First-principles data

Task: estimate the Boltzmann equation in PET-MAD, on a structure that the potential relaxed and DFT didn't result for rhombohedral SrFe3PdSb12 in R-3, rhombohedral (temperature: 300).
Answer: coherence (tunnelling) conductivity normalised to total κ_L at 300 K (BTE, MLIP force constants) 2.83 %, MLIP-BTE ratio of four-phonon to total scattering for heat-conducting modes at T = 300 K 7.0 %, phonon mean-free-path at a normalised accumulated thermal conductivity of 0.5 at 300 K (Peierls–Boltzmann equation, ML interatomic potential) 97.9 nm, 300 K lattice thermal conductivity (LTC) along a from the Peierls–Boltzmann equation using a machine-learned potential 6.78 W/(m K), lattice thermal conductivity κ_b at 300 K from BTE calculations with an ML potential 6.78 W/(m K) and lattice thermal conductivity along the c axis at 300 K (BTE, MLIP) 7.84 W/(m K)